{"compound": "hexagonal MoReS₄", "space_group": "P-6m2, #187", "method": "rev-vdW-DF2", "unit cell volume [Å³]": 106.1, "number of atoms in the cell": 6, "volume per atom [Å³]": 17.68}
{"compound": "Ga2Al3P3As2", "space_group": "R3m", "method": "hybrid DFT (HSE06)", "conventional cell volume (hexagonal axes) [Å³]": 643.1, "number of atoms in the cell": 30, "volume per atom [Å³]": 21.44}
{"compound": "Sr2CuTeO6", "space_group": "Fm-3m", "method": "DFT (PBE)", "unit-cell volume [Å³]": 534.5, "number of atoms in the cell": 40}
{"compound": "Ag2AlF5", "space_group": "Immm", "method": "optPBE-vdW", "unit cell volume [Å³]": 218.1, "number of formula units Z": 2, "volume per atom [Å³]": 13.63}